First-principles data

VW in P21/m by r2SCAN => distance to the convex hull 10 meV atom⁻¹, cohesive energy per atom 6.39 eV per atom, Fermi-level density of states 0.90 per eV per atom, unenhanced Sommerfeld coefficient γ 4.26 mJ/(mol K²), density ρ 13.38 g/cm³, energy of formation including the spin-orbit interaction -0.061 eV per atom
SrIn6Sn5 in Immm by r2SCAN => distance to the convex hull 117 meV atom⁻¹, cohesive energy per atom 2.76 eV per atom, Fermi-level density of states 0.51 per eV per atom, unenhanced Sommerfeld coefficient γ 14.4 mJ/(mol K²), density ρ 6.84 g/cm³, energy of formation including the spin-orbit interaction -0.056 eV per atom
DyAuAl in Pnma by r2SCAN (remark: 4f levels left out) => distance to the convex hull 0.0 meV atom⁻¹, Fermi-level density of states 0.50 per eV per atom, unenhanced Sommerfeld coefficient γ 3.51 mJ/(mol K²), density ρ 10.4 g/cm³, energy of formation including the spin-orbit interaction -0.893 eV per atom
In<sub>2</sub>Hf<sub>3</sub>S<sub>6</sub> in C2/m, No. 12 by r2SCAN => distance to the convex hull 54 meV atom⁻¹, cohesive energy per atom 5.20 eV per atom, Fermi-level density of states 0.33 per eV per atom, unenhanced Sommerfeld coefficient γ 8.6 mJ/(mol K²), density ρ 5.71 g/cm³, energy of formation including the spin-orbit interaction -1.418 eV per atom
HfCuSiAs in P4/nmm, No. 129 by r2SCAN => distance to the convex hull 12 meV atom⁻¹, cohesive energy per atom 5.04 eV per atom, Fermi-level density of states 0.15 per eV per atom, unenhanced Sommerfeld coefficient γ 1.40 mJ/(mol K²), density ρ 9.03 g/cm³, energy of formation including the spin-orbit interaction -0.586 eV per atom
NiAu<sub>7</sub>Zn<sub>4</sub> in P-1, No. 2 by r2SCAN => distance to the convex hull 54 meV atom⁻¹, cohesive energy per atom 3.00 eV per atom, Fermi-level density of states 0.28 per eV per atom, unenhanced Sommerfeld coefficient γ 8.0 mJ/(mol K²), density ρ 14.62 g/cm³, energy of formation including the spin-orbit interaction -0.135 eV per atom
NbVRh<sub>2</sub> in P4/mmm, No. 123 by r2SCAN => distance to the convex hull 23 meV atom⁻¹, cohesive energy per atom 5.94 eV per atom, Fermi-level density of states 0.76 per eV per atom, unenhanced Sommerfeld coefficient γ 7.12 mJ/(mol K²), density ρ 9.86 g/cm³
Nb4Rh5Zn in P4/mmm by r2SCAN => distance to the convex hull 44 meV atom⁻¹, cohesive energy per atom 5.90 eV per atom, Fermi-level density of states 0.76 per eV per atom, unenhanced Sommerfeld coefficient γ 18.0 mJ/(mol K²), density ρ 10.4 g/cm³